Computed values

r2SCAN+rVV10, from the elastic constants gives pyrite-type ZnSe2 in Pa-3 a longitudinal elastic wave velocity of the polycrystalline aggregate of 4.37 km s⁻¹, a vt (polycrystal) of 2.35 km s⁻¹ and a Debye characteristic temperature from elastic data of 282 K.